Simulation summary

| Compound | Symmetry | Method | Result |
|---|---|---|---|
| SnGe | F-43m | GGA-PBEsol | unit cell volume 228.0 Å³; number of atoms in the cell 8; volume per atom 28.50 Å³ |
| orthorhombic tantalum calcium nitride Ta3CaN | Cmcm | GGA-PBEsol | unit cell volume 332.6 Å³; number of formula units Z 4; volume per atom 16.63 Å³ |
| cubic Ni | Fm-3m | r²SCAN | unit cell volume (4 atoms) 42.12 Å³; volume per atom 10.53 Å³ |
| rhombohedral magnesium zinc oxide MgZnO2 | R3m | PET-MAD-S 1.6+D3(BJ) (machine-learned potential) | unit cell volume (hexagonal axes) 140.2 Å³; number of formula units Z 3; volume per atom 11.68 Å³ |
| Mn2FeCo3Si3 | Amm2 | r²SCAN | unit cell volume (18 atoms) 211.9 Å³ |
| hexagonal calcium silver antimonide CaAgSb | P6_3mc | PET-OMAD-S (machine-learned potential) | unit cell volume (6 atoms) 143.8 Å³ |
| monoclinic ruthenium germanide Ru3Ge2 | P2_1/m | r²SCAN | unit cell volume 1094 Å³; number of formula units Z 16; volume per atom 13.68 Å³ |
| monoclinic HfZrGe2O8 | Cm | HSE | unit cell volume 292.2 Å³; number of formula units Z 2 |